Simulation summary

[r2SCAN+U] KMnF5 (Immm): net magnetic moment = 0.00 μB/formula unit
[DFT (r2SCAN)] YCoB4 (Pbam): net magnetic moment = 0.00 μB/formula unit